Calculated properties

orthorhombic Mg3VN3 (Cmcm, No. 63)
functional: r2SCAN shifted to the HSE06 gap
optical absorption edge at 10 μm⁻¹ (direct transitions only): 1.42 eV
theoretical maximum power conversion efficiency of a 0.5 μm thick solar cell from direct absorption: 33.4 %